Computed values

Task: estimate the r2SCAN+D4 result for GaSiAsSe [P$\bar{6}$m2] (temperature: 300).
Answer: vdW-corrected r2SCAN phonon thermal conductivity κ$_{ph}$ in the direction of best heat conduction at room temperature 53.7 W m-1 K-1, directionally averaged lattice thermal conductivity κ$_l$ at room temperature for a monoisotopic composition (Peierls–Boltzmann equation, r2SCAN) 37.75 W m-1 K-1, 4ph scattering rate Γ$_{4ph}$ normalised by the total rate for heat-carrying modes at room temperature (BTE with r2SCAN force constants) 12.8 %, mean free path above which phonons carry half of the heat at room temperature (Boltzmann transport, r²SCAN) 160.1 nm, lattice thermal conductivity along the a axis at room temperature from the Boltzmann transport equation with r2SCAN 53.74 W m-1 K-1 and lattice thermal conductivity along the b axis at room temperature (BTE, r2SCAN) 53.74 W m-1 K-1